Task: estimate the HSE06 result for Cs2GeCl5Br (space group #107) (-1.5% uniaxial strain along [001]).
Answer: theoretical smallest direct gap 3.252 eV, energy relative to the unstrained cell 0.261 meV/atom and uniaxial stress, positive in tension -0.143 GPa

Q: What does r2SCAN+rVV10 give for a Ti(0001) coating on Ti-terminated Ti2AlN(0001) (211 MAX structure) (remark: this method failed its lab check)?
A: The work of separation is 4.61 J/m², the work of adhesion (at most twice the metal's surface energy) is 4.61 J/m² and the contact angle is 24 degrees.

Q: What does r2SCAN+U give for La2CuZrO6 (space group #11)?
A: The nearest neighbours (Cu–O) is 1.98 Å, the nearest neighbours (Zr–O) is 2.08 Å and the nearest neighbours (La–O) is 2.35 Å.

Task: estimate the r2SCAN result for Mg2Rh4ZnSi (space group #123).
Answer: resistivity at 300 K 4.7 μΩ cm

Task: estimate the r2SCAN result for Fe3Ga4 (space group #12).
Answer: mean on site force constant (Fe) 153 N/m and mean on site force constant (Ga) 114 N/m

Task: estimate the r2SCAN+rVV10 with HSE06 band edges result for monolayer PtTe2 stacked on monolayer BiITe (remark: unreliable, as it has next to no gap).
Answer: electron barrier from the lower sheet into the upper 0.670 eV

Task: estimate the r2SCAN result for In2Ga (space group #140).
Answer: states at the Fermi level per eV per atom of its element (In 5s) 0.12, states at the Fermi level per eV per atom of its element (In 5p) 0.26, states at the Fermi level per eV per atom of its element (Ga 4s) 0.10 and states at the Fermi level per eV per atom of its element (Ga 4p) 0.26

Task: estimate the r2SCAN with HSE06 band edges result for substitutional praseodymium on the lithium site in Li2CN2 (space group #139) (in the growth that favours it most).
Answer: formation energy with Fermi level at valence band top (charge +2) -1.10 eV, formation energy with Fermi level at valence band top (charge +1) 1.46 eV, formation energy with Fermi level at valence band top (charge 0) 4.57 eV, formation energy with Fermi level at valence band top (charge -1) 9.27 eV and formation energy with Fermi level at valence band top (charge -2) 14.20 eV

Task: estimate the r2SCAN result for YTaAs (space group #139) (+0.75% biaxial strain in the (001) plane).
Answer: volume 20.6 Å³/atom

Task: estimate the r2SCAN+U result for Rb3Cu2CoF9 (space group Cm).
Answer: magnetic moment 0.07 μB/atom

Task: estimate the r2SCAN result for La2Pt8Sn (space group #38).
Answer: mean Bader charge (La) 1.77 e, mean Bader charge (Pt) -0.53 e and mean Bader charge (Sn) 0.73 e

Task: estimate the r2SCAN result for Nb2AlC MAX phase (space group #194).
Answer: density 6.42 g/cm³, energy above competing phases 2 meV/atom, cohesive energy 6.60 eV/atom and states at Fermi level 0.39 per eV per atom
When it is measured, the density is 6.5 g/cm³.

Q: What does r2SCAN+rVV10 give for amorphous Si49B37Al14 oxynitride with 48% N (remark: a learned potential made the glass)?
A: The harmonic heat capacity (500 K) is 1.05 J/(g K) and the harmonic heat capacity (600 K) is 1.14 J/(g K).

Task: estimate the MS0 result for a two-dimensional crystal of PbMn2I6 (space group #12) (2 layers).
Answer: surface electron affinity 3.56 eV

Q: What does r2SCAN with HSE06 band edges give for substitutional niobium on the molybdenum site in Y6MoO12 (space group #148)?
A: The unpaired electrons (charge +1) is 0.00, the unpaired electrons (charge 0) is 1 and the unpaired electrons (charge -1) is 0.00.

Task: estimate the r2SCAN+rVV10 result for cubic K2Se(111)/trigonal CaMg2N2(0001).
Answer: work of separation 0.231 J/m², shortest distance across 2.93 Å and interface dipole -1.27 eV